First-principles data

Q: What does r2SCAN, harmonic, at constant volume give for delafossite CuLaO<sub>2</sub> (R-3m)?
A: The r²SCAN-calculated harmonic lattice heat capacity C<sub>v</sub> at 298 K is 84.0 J/(mol K).

Q: What does r2SCAN, harmonic, at constant volume give for scheelite-type MoBaO<sub>4</sub>?
A: The r²SCAN-calculated harmonic lattice heat capacity C<sub>v</sub> at 298 K is 115.8 J/(mol K).
Experiment gives MoBaO4 (I41/a) a heat capacity of 114.7 J/(mol K) (298 K).

Task: estimate the r2SCAN, harmonic, at constant volume result for TiGe<sub>2</sub>O<sub>6</sub> (C2/c).
Answer: r²SCAN-calculated harmonic lattice heat capacity C<sub>v</sub> at 298 K 158.4 J/(mol K)

Task: estimate the r2SCAN, harmonic, at constant volume result for Li2Ge2(AsO6)(AsO4) (R3).
Answer: r²SCAN-calculated harmonic lattice heat capacity C<sub>v</sub> at 298 K 275 J/(mol K)